With PBEsol, we obtain for sulvanite-type copper vanadium telluride (P$\bar{4}$3m) (temperature: 300) a κ$_{L}$ in the highest-conductivity direction (BTE, PBEsol, 300 K) of 6.09 W/(m·K), a κ$_{l}$,avg (300 K, isotopically pure, BTE, PBEsol) of 6.21 W/(m·K), a relative contribution of four-phonon processes to the scattering of heat-carrying modes at room temperature, from the Boltzmann transport equation with the PBEsol functional of 13.2 %, a mean free path at which the normalised cumulative κ$_{ph}$ reaches 0.5 at room temperature in PBEsol BTE calculations of 95.2 nm, a phonon thermal conductivity in the a direction at room temperature from the BTE with PBEsol force constants of 6.09 W/(m·K) and a BTE-calculated LTC parallel to the b axis at room temperature using the PBEsol functional of 6.09 W/(m·K).